{"compound": "CuInS2", "space_group": "R-3m, no. 166", "method": "DFT-PBE", "volume of the unit cell (hexagonal axes, 12 atoms) [Å³]": 282.3}
{"compound": "Br6In2RbTi", "space_group": "P-1, no. 2", "method": "r2SCAN+U+rVV10", "conventional cell volume (Z = 1) [Å³]": 346.5}
{"compound": "AlCa2Cu3", "space_group": "P63/mmc, no. 194", "method": "DFT-HSE06", "unit cell volume (Z = 2) [Å³]": 227.1}
{"compound": "GaGe5Pt3", "space_group": "P3m1, no. 156", "method": "DFT-r2SCAN", "conventional cell volume [Å³]": 161.3, "number of formula units Z": 1}
{"compound": "AlLaMgY", "space_group": "F-43m, no. 216", "method": "N12-SX", "unit cell volume (16 atoms) [Å³]": 437.9}
{"compound": "BeBr4Cu2", "space_group": "I-42m, no. 121", "method": "DFT-PBEsol", "volume of the conventional unit cell [Å³]": 320.7, "number of formula units Z": 2}
{"compound": "ScSi2Ti", "space_group": "Amm2, no. 38", "method": "DFT-r2SCAN", "cell volume V (Z = 2) [Å³]": 130.8}
{"compound": "RhSi2Zr", "space_group": "Pnma, no. 62", "method": "DFT-r2SCAN", "volume of the conventional unit cell (Z = 4) [Å³]": 244.0, "volume per atom [Å³]": 15.25}
{"compound": "Au3RbTe2", "space_group": "P-3m1, no. 164", "method": "DFT-HSE06", "cell volume V (Z = 1) [Å³]": 217.6, "volume per atom [Å³]": 36.27}
{"compound": "HfO2PbS", "space_group": "Pmm2, no. 25", "method": "DFT-PBEsol", "unit cell volume [Å³]": 85.22, "number of atoms in the cell": 5}
{"compound": "ordered Ni2Ge0.25Si0.75", "space_group": "Imm2, no. 44", "method": "MACE-MPA-0 (machine-learned potential)", "cell volume V [Å³]": 269.0, "number of atoms in the cell": 24}
{"compound": "N6NbTi5", "space_group": "C2/m, no. 12", "method": "DFT-PBEsol", "unit cell volume [Å³]": 228.1, "number of formula units Z": 2}